* SrCaF4 in R-3m: r2SCAN frequency of the most intense IR-active phonon 216 1/cm, intensity of the strongest IR band 760 km/mol, combined IR intensity of all vibrational modes 1460 km/mol, highest LO frequency of the IR-active modes 443 1/cm
* Li2Cu3(SeO3)2(SeO4)2 in No. 15: r2SCAN+U lithium electric field gradient (Vzz) 0.079 ×10²¹ V/m², electric field gradient asymmetry η at the lithium nucleus 0.48, magnitude of CQ(Li) 0.077 MHz, Li NQR frequency ν_NQR (highest line) 0.040 MHz
* AgP15 in No. 2, Si atom occupying a P lattice site, most favourable growth environment for this defect, position 2i, (x, y, z) = (0.37, 0.55, 0.63): r2SCAN+rVV10 with HSE06 band edges formation energy (charge +1, Fermi level at VBM) 1.30 eV, formation energy (charge 0, Fermi level at VBM) 1.04 eV, formation energy (charge -1, Fermi level at VBM) 1.78 eV
* MnIr in No. 51: r2SCAN (remark: not the ground state; doubtful) wavenumber of the lowest-lying optical phonon at the Brillouin zone centre (negative if imaginary) 108.2 1/cm
* TaPdSi in P-62m: PBEsol wavenumber of the lowest-lying optical phonon at the Brillouin zone centre (negative if imaginary) 79.07 1/cm
* LaMgAg in No. 189: r2SCAN net magnetization 0.00 μB per atom
* In0.125Al0.8125Ga0.0625As0.1875P0.8125/In0.3125Al0.6875As0.5P0.5 on GaAs(110): HSE06 + spin-orbit coupling barrier height for electrons going from the first layer to the second layer 0.100 eV, barrier height for holes going from the first layer to the second layer -0.249 eV, calculated bandgap of the first layer 2.061 eV, calculated bandgap of the second layer 1.912 eV
* UPd2Si2 in No. 139: r2SCAN palladium electric field gradient (Vzz) 0.49 ×10²¹ V/m², electric field gradient asymmetry η at the palladium nucleus 0.69, magnitude of CQ(Pd) 7.75 MHz, Pd NQR frequency ν_NQR (highest line) 2.16 MHz, silicon electric field gradient (Vzz) 1.13 ×10²¹ V/m², electric field gradient asymmetry η at the silicon nucleus 0.27